DFT results

PET-MAD-S 1.6 (machine-learned potential) run on Ga4As3F3 (space group C2) finished: volume of the conventional unit cell = 374.8 Å³, number of atoms in the cell = 20, volume per atom = 18.74 Å³
r2SCAN+rVV10 run on Ba2SiTe5 (space group Cm) finished: cell volume V = 616.3 Å³, number of formula units Z = 2
r2SCAN+rVV10 run on Mn2ScSbO6 (space group P2_1/c) finished: unit cell volume (Z = 2) = 222.0 Å³
r2SCAN+U run on Cu3ZnF7 (space group R3m) finished: cell volume (hexagonal axes, 33 atoms) = 459.4 Å³, volume per atom = 13.92 Å³
PBEsol+D3 run on LaTeCl (space group P4/nmm) finished: conventional cell volume = 164.0 Å³, number of formula units Z = 2
r²SCAN run on Sn2HfGeAs4 (space group Cm) finished: cell volume (Z = 2) = 465.7 Å³
PET-MAD-S 1.6 (machine-learned potential) run on RuRh (space group C2/m) finished: volume of the unit cell (8 atoms) = 108.5 Å³
HSE12 run on Mg2Zr2Li (space group I4/mmm) (remark: doubtful: it relaxed to a cell whose proportions differ from the given one's by over 8%) finished: unit cell volume = 208.4 Å³, number of formula units Z = 2